Computed values

[a calculation of effective masses (r2SCAN on HSE06's structure, without spin-orbit coupling)] CaGa2O4 (space group Fd-3m): hole effective mass in the lightest direction = 5.26 m_e, largest principal effective mass of holes = 5.26 m_e, VB1–VB2 splitting at the VBM = 0.00 eV, minimum energy separation to the next conduction band for states near the CBM = 2.85 eV, smallest separation ΔE_min to the next band for near-edge hole states = 0.00 eV
[a calculation of effective masses (r2SCAN on HSE06's structure, without spin-orbit coupling)] CdSb2O6 (space group P-31m): hole effective mass in the lightest direction = 2.01 m_e, largest principal effective mass of holes = 13.95 m_e, VB1–VB2 splitting at the VBM = 0.32 eV, minimum energy separation to the next conduction band for states near the CBM = 4.17 eV, smallest separation ΔE_min to the next band for near-edge hole states = 0.03 eV